r2SCAN gives a Ni dopant on an Ag site in AgTaCl₆ (R-3) (1 in every 4 substituted) a total spin magnetic moment of the cell of 1 μ_B and a maximum atom-resolved spin moment of 1.454 μ_B.
r2SCAN+U gives Fe(SeO₄)F (C2/c) (temp. 600 K) a median velocity of phonons carrying heat along the worst-conducting direction of 1.5 km/s and a median relaxation time τ of the heat carriers in the most thermally resistive direction of 1.5 ps.
r2SCAN gives BaCaNi₄Ge₂ (P-6m2) a formation energy from the elements of -0.40 eV per atom.
r2SCAN predicts that CsClO₄ (P4/ncc) has a ρ of 3.50 g/cm3, an energy relative to the most stable decomposition products of 34 meV/atom and an E_coh of 2.96 eV per atom. Experimentally, CsClO4 (Pnma) has a density of 3.33 g/cm³ (277 K).
r2SCAN predicts that SrCrFeP₂ (I-4m2) has a formation energy from the elements of -0.79 eV per atom.
r2SCAN+rVV10 gives Ag₂PoAt (P-1) a number of electrons in occupied 4d states per Ag atom of 9.9, a band center ε_4d − EF of occupied Ag states of -4.35 eV, a number of electrons in occupied 6p states per Po atom of 4.4, a band center ε_6p − EF of occupied Po states of -3.07 eV, a number of electrons in occupied 6p states per At atom of 5.4 and a band center ε_6p − EF of occupied At states of -2.91 eV.
r2SCAN gives CuAu₆Al₂ (Fmmm) a minimum gold–aluminum bond distance d_min of 2.63 Å and a minimum copper–gold bond distance d_min of 2.70 Å.
r2SCAN predicts that YRhZnSi2 (I-4m2) has a bare conduction-electron plasma energy Ep of 4.27 eV, a minimum unscreened plasma energy over polarizations of 4.00 eV, a lowest volume plasmon energy Ep of 16.13 eV, an opaque-surface solar absorptance α_sol of 46 %, a luminous transmittance of a 10 nm thick film of 29 % and a spectral width of the hyperbolic regime of 0.00 eV.
r2SCAN+rVV10 predicts that AcIBrF (R3m) has an EFG Vzz (Br) of 1.45 ×10²¹ V/m², an electric field gradient asymmetry η at the bromine nucleus of 0.00, a magnitude of the Br quadrupole coupling constant of 10.8 MHz, a highest Br NQR frequency of 5.42 MHz, an EFG Vzz (F) of -4.30 ×10²¹ V/m² and an electric field gradient asymmetry η at the fluorine nucleus of 0.00.
r2SCAN predicts that Rh4AgZnGa2 (P4/mmm) has a Rh 4d projected DOS at the Fermi level (states/eV per Rh atom) of 0.81, an Ag 4d projected DOS at the Fermi level (states/eV per Ag atom) of 0.23, a Zn 3d projected DOS at the Fermi level (states/eV per Zn atom) of 0.016, a Ga 4s projected DOS at the Fermi level (states/eV per Ga atom) of 0.036 and a Ga 4p projected DOS at the Fermi level (states/eV per Ga atom) of 0.15.
HSE06 predicts that CaSn₂ (P-3m1) (remark: without LO-TO splitting) has a top zone-centre optical mode of 167 cm⁻¹.
r2SCAN gives V5W11 (P4/mmm) a plasma frequency of 6.56 eV, a root-mean-square Fermi velocity of 7.64 ×10⁵ m/s, a ρ0λ product of 9.36 ×10⁻¹⁶ Ω m², a lowest plasma frequency ωp of 6.55 eV, a maximum plasma energy ħω_p of 6.60 eV and a ρ0λ along the best axis of 9.26 ×10⁻¹⁶ Ω m².
r2SCAN+U+rVV10 gives TiI₂Cl (Amm2) a hole effective mass along the a axis of 1.3 m_e, a hole effective mass along the c axis of 25 m_e and a mh* along b of 25 m_e.
B3LYP gives Cu₁₆PtSi₇O₂₄ (Pm) (remark: the magnetic order is undecided) a highest magnetic moment on any atom of 0.44 μ_B and a magnetisation μ0M of 0.03 T.
r2SCAN predicts that KPu₂F₈ (C2/m) has an energy above the convex hull of 0.0 meV/atom, an E_coh of 5.22 eV per atom, a ρ of 6.80 g/cm3 and a formation energy with SOC of -3.917 eV per atom.
r2SCAN gives Hf9W4Fe (P63/mmc) a bulk modulus K of 145 GPa.